According to HSE06, calcium hafnate (No. 161) has a M_tot of 0.00 μB per formula unit.
At the PBE+U level, Cl3Gd3O6W (No. 176) shows a magnetic moment of 21.00 μB per formula unit.
According to r²SCAN, Ir2Zn2Al (I4/mmm) has a M_tot of 0.00 μB per formula unit.
According to r²SCAN, NbOZr3 (No. 221) has a net magnetic moment of 0.00 μB/formula unit.
According to r2SCAN+rVV10, Ca2CdN2 (No. 139) has a magnetic moment per formula unit of 0.00 μB.
At the r²SCAN level, Au4FeV (No. 65) (remark: another spin order may be lower) shows a total spin moment of 2.36 μB/formula unit.
According to r2SCAN+rVV10, Cl4MgTi (No. 13) has a net magnetic moment of 0.00 μB/formula unit.
At the r2SCAN+rVV10 level, CaH2Pd (No. 123) shows a net moment per formula unit of 0.00 μB.
According to r²SCAN, OTi2Zn (No. 63) (remark: the magnetic order is undecided) has a net magnetic moment of 0.00 μB per formula unit.
At the PBEsol+SOC level, AlCu3Ni (No. 8) shows a total magnetic moment of 0.18 μB per formula unit.
According to LDA (VWN), 1T-vanadium diselenide has a magnetic moment of 0.48 μB per formula unit.
At the r2SCAN+rVV10 level, gamma-lithium beryllium silicate shows a total spin moment per formula unit of 0.00 μB.
According to PBEsol, MnPd4Pt (No. 12) (remark: not the ground state) has a magnetic moment of 4.64 μB per formula unit.
According to r²SCAN, lithium aluminate (No. 122) has a net magnetic moment of 0.00 μB per formula unit.
According to r2SCAN+rVV10, HgCdAsI (Pmma) has a net moment per formula unit of 0.00 μB.
According to r2SCAN+rVV10, Ag2Br6LiPd (No. 1) has a total magnetic moment of 0.00 μB/formula unit.
According to r²SCAN, Cs2SrThO4 (P2/m) has a M_tot of 0.00 μB per formula unit.
At the r²SCAN level, N8Ti7 (No. 225) shows a net moment of 0.00 μB/formula unit.
According to r2SCAN+rVV10, zincblende manganese sulfide has a total magnetic moment per formula unit of 0.00 μB.
According to r2SCANh, C15 TaV2 has a total spin moment of 0.30 μB per formula unit.
At the HSE06 level, Hf2O5Zn (No. 63) shows a net magnetic moment of 0.00 μB/formula unit.
At the HSE06 level, In3N4Y (No. 8) shows a total spin moment of 0.00 μB per formula unit.
According to r²SCAN, LaLiN (No. 129) has a total spin moment of 0.00 μB per formula unit.
According to r²SCAN, Gd2C (R-3m) has a magnetic moment of 15.5 μB per formula unit.